Computed values

DFT (r2SCAN) run on PdPt6Cu in P4/mmm finished: shear modulus = 78.1 GPa, elastic modulus (E) = 212 GPa, Poisson's ratio (μ) = 0.36, mass per unit volume = 18.8 g cm⁻³, bulk modulus (K) = 249 GPa, AU = 0.40